DFT results

InAlB2P4 (space group Pmm2)
functional: PBEsol
volume of the conventional unit cell: 132.6 Å³
number of formula units Z: 1

Y$_{3}$In$_{3}$Bi$_{2}$O$_{14}$ (space group C2, no. 5)
functional: PBEsol
volume of the conventional unit cell (Z = 2): 586.3 Å³

In$_{5}$SnAsP$_{2}$Te (space group P1, no. 1)
functional: MACE-MPA-0 (machine-learned potential)
conventional cell volume: 306.6 Å³
number of formula units Z: 1

BePO$_{2}$F$_{3}$ (space group I2$_{1}$2$_{1}$2$_{1}$, no. 24)
functional: PBE
conventional cell volume: 489.4 Å³
number of formula units Z: 4
volume per atom: 17.48 Å³

Ti$_{4}$MoGe$_{3}$ (space group I4/mcm, no. 140)
functional: r²SCAN
unit-cell volume: 501.8 Å³
number of atoms in the cell: 32
volume per atom: 15.68 Å³

Cs$_{2}$GeF$_{2}$Br$_{4}$ (space group I4/mmm, no. 139)
functional: r²SCAN
cell volume: 587.0 Å³
number of atoms in the cell: 18
volume per atom: 32.61 Å³

Rb$_{3}$Au$_{7}$ (space group Cmmm, no. 65)
functional: r²SCAN
unit cell volume (20 atoms): 551.2 Å³

Nb$_{3}$TaMo$_{4}$ (space group P4/mmm, no. 123)
functional: WC
conventional cell volume: 131.7 Å³
number of formula units Z: 1

Ag2CuGaF6 (space group C2/m)
functional: PBEsol+D3(BJ)
cell volume (20 atoms): 260.7 Å³

Hf$_{2}$TiN$_{3}$ (space group P$\bar{3}$m1, no. 164)
functional: WC
unit cell volume (6 atoms): 64.81 Å³

Ca$_{2}$NCl (space group R$\bar{3}$m, no. 166)
functional: r²SCAN
unit cell volume (hexagonal axes): 227.2 Å³
number of formula units Z: 3

L12 MnZn$_{3}$
functional: OFR2
remark: not the ground state
conventional cell volume (Z = 1): 52.93 Å³
volume per atom: 13.23 Å³